DFT results

According to r²SCAN, CuHg₂BSe₄ in I-4 has a volume of the unit cell of 359.0 Å³ and a number of formula units Z of 2.